First-principles data

Crystal, Symmetry, System, Functional, Remark, Result
calcium aluminum oxide Ca₂Al₂O₅, Ima2, "Oᵢ, in the growth that favours it most", r2SCAN with HSE06 band edges, further charges may be stable, formation energy with Fermi level at valence band top (charge 0) 1.87 eV; formation energy with Fermi level at valence band top (charge -1) 3.34 eV; formation energy with Fermi level at valence band top (charge -2) 4.85 eV
Fddd Ag2SeO4(011) on Fd-3m ZnFe2O4(110), -, -, r2SCAN+rVV10, -, work of separation 1.11 J/m²; shortest distance across 1.96 Å; interface dipole -0.48 eV
Cr₄Se₃S₃, R3, at 600 K, r²SCAN, -, lattice thermal conductivity within one 100 nm grain (a) 3.5 W/(m K); lattice thermal conductivity within one 100 nm grain (b) 3.5 W/(m K); lattice thermal conductivity within one 100 nm grain (c) 2.2 W/(m K)
CdGa₄As₄Se, R3m, at 300 K, r²SCAN, -, cubic forces at classical thermal displacements percent of harmonic 17; four phonon percent of heat carrying phonons scattering 13; tunnelling percent of conductivity 1
Nb₂O₅-doped Ta₂O₅ glass (8 mol% Nb₂O₅), -, -, r2SCAN+rVV10, a learned potential made the glass, Cahill-Pohl minimum thermal conductivity at 300 K 0.73 W/(m K); Cahill-Pohl minimum thermal conductivity at high temperature 0.78 W/(m K); longitudinal speed of sound 4.00 km/s; transverse speed of sound 2.17 km/s
rubidium manganese iodide Rb₂MnI₅, I4mm, -, r2SCAN+U+rVV10, -, energy above hull 76 meV/atom; density 4.09 g/cm³; formation energy with spin-orbit coupling -1.105 eV/atom
Co3Pt2, Fdd2, -, PBEsol+DMFT at 600 K with a fixed double counting, -, "magnetic ions' share of the states at the poorer edge of the gap by DMFT, taken as 0 if there is no gap or a wide band sets it 0.00 %"
Y₄BiSb₂As, P2/m, -, r2SCAN+rVV10, -, states at the Fermi level 0.11 per eV per atom
CsKSeS, P3m1, -, r2SCAN + spin-orbit coupling, -, valence spin splitting 0.00 meV; conduction spin splitting 0.00 meV
MnCo2Ge, Fm-3m, -1.5% biaxial strain in the (001) plane, PET-OMat-S (machine-learned potential), -, "energy relative to the unstrained cell 3.905 meV/atom; mean in-plane stress, positive in tension -3.391 GPa"
strontium platinum aluminum germanide SrPt₂AlGe, P4/nmm, -, r²SCAN, -, width of hyperbolic range 0.00 eV; mean interband ε2 from 800 to 2500 nm 35
NpAsSe, P2₁/m, -, HSE06, -, theoretical band gap 0.18 eV
CsBF₄, Pnma, hole transport, HSE06 + spin-orbit coupling, "The holes are so heavy that they may hop rather than move in bands, which the calculation assumes", Seebeck coefficient at 900 K (doping 1e+18 per cm³) 907 μV/K; Seebeck coefficient at 900 K (doping 1e+19 per cm³) 708 μV/K; Seebeck coefficient at 900 K (doping 1e+20 per cm³) 510 μV/K; Seebeck coefficient at 900 K (doping 1e+21 per cm³) 311 μV/K
intermetallic V₃FeRu, C2/m, -, r²SCAN, -, magnetisation 0.32 T; spin polarisation at Fermi level 26 %
palladium telluride Pd₃Te₄, R-3m, -, r2SCAN+rVV10, -, states at Fermi level with spin-orbit coupling 0.40 per eV per atom
intermetallic Cr₇Mn, R-3m, -, r²SCAN, -, elastic constant (C11) 225 GPa; elastic constant (C12) 8.4 GPa; elastic constant (C13) 11.2 GPa; elastic constant (C33) 218 GPa; elastic constant (C44) 111 GPa; elastic constant (C14) 5.6 GPa
ThTeS, P-62m, -, HSE06, -, theoretical least direct gap 0.59 eV; theoretical band gap with spin-orbit coupling 0.26 eV
MgPdAu2, P4/mmm, -, PBEsol + spin-orbit coupling, -, highest phonon energy 34 meV
Cu₂Fe₂Ge₄O₁₃(010), P2₁/m, "half a plane of Cu termination above Fe, 4 O, Ge₄O₅, 4 O, Fe, 2 Cu and Fe", r2SCAN+U, -, moment within spheres of topmost atoms (Cu) 0.63 μB; moment within spheres of topmost atoms (Fe) 3.76 μB
zirconium bismuth phosphide Zr₆Bi₂P, P-62m, -, r²SCAN, -, width of hyperbolic range 0.00 eV; mean interband ε2 from 800 to 2500 nm 34
β-PtO₂, Pnnm, -1.5% uniaxial strain along [001], HSE06, -, lowest optical phonon at the zone centre (negative if imaginary) 186.2 cm⁻¹
monolayer GaS on Zr(0001), -, -, r2SCAN+rVV10, the sheet didn't stay whole, unrelaxed work of separation 5.836 J/m²; spacing 1.832 Å; work function of the contact 4.348 eV; change of vacuum level on adding the sheet 0.702 eV
baddeleyite (ZrO₂), -, V_{Zr}–Cl_{O}, PBE0, Cl_O–v_Zr can rearrange into a lower defect; v_Zr can rearrange into a lower defect, binding energy (positive if they attract) (Cl_O(+1) + v_Zr(-4) → Cl_O–v_Zr(-3)) 3.15 eV
magnesium cadmium telluride MgCd₃Te₄, I-42m, -, r2SCAN + spin-orbit coupling, -, undoped carriers of each sign (900 K) 3.1e+15 per cm³
InGa₄N₂As₃, R3m, -, PET-OMat-S (machine-learned potential), -, lowest optical phonon at the zone centre (negative if imaginary) 40.05 cm⁻¹
potassium europium bromide K₂EuBr₄, Pbam, -, r2SCAN+rVV10, -, hole mass (along c) 36 m_e
zinc beryllium selenide ZnBeSe₂, Cm, -, HSE06, -, electronic permittivity 5.83; refractive index 2.41; birefringence 0.021; reflectance below the gap 0.172; electronic polarisability 11.7 Å³ per formula unit
zirconium germanide Zr₅Ge₃, P6₃/mcm, -, revTPSS, -, net moment 0.00 μB/atom
cesium iron oxide Cs₇Fe₂O₈, P2₁/c, -, r2SCAN+U, -, magnetisation 0.20 T
orthorhombic perovskite TbFeO₃, -, -, revPBE+D3, "of the electrons alone, at long wavelengths", refractive index 3.31; birefringence 0.192
La2Ni8RhAl, Cmmm, -, r²SCAN, -, "electrons per atom (filled shells, Rh 4d) 8.4; band centre from the Fermi level (filled shells, Rh 4d) -2.61 eV; electrons per atom (filled shells, Al 3p) 2.4; band centre from the Fermi level (filled shells, Al 3p) -3.32 eV"
(NH₄)₂SnP₄O₁₃, P-1, Sn-119 Mossbauer data, r2SCAN+rVV10, -, isomer shift against CaSnO3 or SnO2 (Sn) -0.18 mm/s; quadrupole splitting (Sn) -0.40 mm/s; field gradient Vzz (Sn) 4.84 ×10²¹ V/m²; field gradient's asymmetry (Sn) 0.21